Computed values

magnesium indium selenide [R-3m], neutral Se-site vacancy (3-fold site), 28-atom cell by PBE0@PBE → computed largest energy gap near the Fermi level 1.769 eV, computed energy gap between occupied and unoccupied states 1.769 eV